Calculated properties

We ran r2SCAN on BaLa2V2O7 [I4/mmm, No. 139] and found that its total spin moment is 0.00 μB/formula unit.
We ran PBEsol+SOC on MgMnCl6 [P312, No. 149] (remark: another spin order may be lower) and found that its total spin moment is 3.00 μB/formula unit.
When Sc10C5Sb4HF [P3m1, No. 156] is calculated with r2SCAN, the total spin moment is 0.00 μB/formula unit.
When Gd2SeO [R-3m, No. 166] is calculated with r2SCAN, the total spin moment is 0.00 μB/formula unit.
When Cs2RbMg2Cl7 [I4/mmm, No. 139] is calculated with r2SCAN+rVV10, the total spin moment is 0.00 μB/formula unit.
We ran r2SCANh on BiMg4Ga7Sn4N16 [I-4, No. 82] and found that its total spin moment is 0.00 μB/formula unit.
We ran r2SCAN+U on CrRh2VO6 [R3] and found that its total spin moment is 5.0 μB/formula unit.
We ran r2SCAN+rVV10 on Ir4Cd2B3 [Imm2, No. 44] and found that its total spin moment is 0.00 μB/formula unit.
We ran PBEsol on Ag2ReF6 [P-3m1, No. 164] (remark: another spin order may be lower) and found that its total spin moment is 3.00 μB/formula unit.
When Sr2FeAlO6 [P4/mmm, No. 123] is calculated with r2SCANh (remark: the magnetic order is undecided), the total spin moment is 3.88 μB/formula unit.
When NbCrN2 [P-6m2, No. 187] is calculated with PBE (remark: other calculations of this phase find no net moment), the total spin moment is 0.78 μB/formula unit.
When MgTeO4 [P2/c, No. 13] is calculated with r2SCANh, the total spin moment is 0.00 μB/formula unit.
We ran LAK on Ni2OTe [P21/m, No. 11] and found that its total spin moment is 0.36 μB/formula unit.
When CdAl2GeP4 [I-4, No. 82] is calculated with r2SCAN, the total spin moment is 0.00 μB/formula unit.
When AuSnSb [P63/mmc, No. 194] is calculated with PBEsol, the total spin moment is 0.00 μB/formula unit.
When HfTa8Al [C2/m, No. 12] is calculated with r2SCAN, the total spin moment is 0.00 μB/formula unit.
We ran PBEsol on NiFe [Pm-3m, No. 221] and found that its total spin moment is 3.49 μB/formula unit.
When Li2CuIn2 [R-3m, No. 166] is calculated with r2SCAN, the total spin moment is 0.00 μB/formula unit.
We ran r2SCAN on W2RhZn [P4/nmm, No. 129] and found that its total spin moment is 0.00 μB/formula unit.
We ran r2SCAN+rVV10 on YAuBi [F-43m] and found that its total spin moment is 0.00 μB/formula unit.
We ran rev-vdW-DF2 on Na3HS [Cmcm, No. 63] and found that its total spin moment is 0.00 μB/formula unit.
When Ca2NiSi3 [Pmmn, No. 59] is calculated with PBEsol, the total spin moment is 0.00 μB/formula unit.
When Hf9Ni4Ge [P63/mmc, No. 194] is calculated with r2SCAN, the total spin moment is 0.00 μB/formula unit.
We ran r2SCAN on HoTa3O9 [P21/m, No. 11] (remark: 4f moments left out) and found that its total spin moment is 0.00 μB/formula unit.
When Fe4Al3 [I4/mmm, No. 139] is calculated with r2SCAN (remark: other calculations of this phase find no net moment), the total spin moment is 9.34 μB/formula unit.
We ran PBEsol on V3W2C3 [I4/mmm] and found that its total spin moment is 0.00 μB/formula unit.
When LiAlSiO4 [Pnma] is calculated with r2SCAN, the total spin moment is 0.00 μB/formula unit.
We ran HSE06 on Fe5CoTe6 [R-3, No. 148] (remark: another spin order may be lower) and found that its total spin moment is 17.11 μB/formula unit.
When Nb2PdTe6 [P-31m] is calculated with r2SCAN+rVV10 (remark: the magnetic order is undecided), the total spin moment is 1.23 μB/formula unit.
We ran r2SCAN on Ta3W4Mo2As [P4/nmm, No. 129] and found that its total spin moment is 0.00 μB/formula unit.
When Li3Pa3ZrSe8 [R-3m, No. 166] is calculated with r2SCAN, the total spin moment is 0.00 μB/formula unit.
We ran r2SCAN on Na5PbSb [R3m] and found that its total spin moment is 0.00 μB/formula unit.